* Bi2Sr2O2Te3 (C2/m): MACE-MPA-0+D3(BJ) (machine-learned potential) cell volume V (Z = 2) 495.2 Å³
* δ′-NbN: r²SCAN cell volume V (4 atoms) 42.64 Å³
* Al3Ga2InN6 (P1): PBEsol (remark: doubtful: it relaxed to a cell whose proportions differ from the given one's by over 8%) cell volume V 138.2 Å³, number of formula units Z 1
* SnWTa2Se8 (P3m1): rVV10 cell volume V 281.5 Å³, number of formula units Z 1
* spinel CdGa2O4 (Fd-3m): PET-OMAD-S (machine-learned potential) cell volume V (Z = 8) 642.8 Å³
* AuBa2As (Immm): SOGGA11 cell volume V 261.3 Å³, number of atoms in the cell 8
* Ge2SeS (R3m): r2SCAN+rVV10 cell volume V (hexagonal axes) 260.6 Å³, number of formula units Z 3, volume per atom 21.72 Å³
* MnSr2CdO5 (Immm): LDA (remark: not the ground state) cell volume V 231.0 Å³, number of atoms in the cell 18, volume per atom 12.84 Å³
* Sn2CuAu (P-3m1): LDA cell volume V 79.16 Å³, number of formula units Z 1
* SrPdTeF (P4/nmm): r²SCAN cell volume V 169.7 Å³, number of atoms in the cell 8, volume per atom 21.21 Å³
* TmCoGe (Pnma): r²SCAN cell volume V 203.8 Å³, number of atoms in the cell 12, volume per atom 16.98 Å³
* In2Mg4Cs2P3 (I4/mmm): r2SCAN+rVV10 cell volume V 650.1 Å³, number of formula units Z 2